First-principles data

Be2(NH3)B2N2F4 in R3 / HSE / HSE06 hole complexity factor: 4.4 / smallest eigenvalue of the HSE06 hole effective mass tensor: 0.64 m₀ / smallest HSE06-calculated vertical energy distance from the hole band to the next band near the VB edge: 2.59 eV / assured hole Fermi surface complexity factor (HSE06): 4.4 / assured HSE06 hole DOS effective mass: 2.58 m₀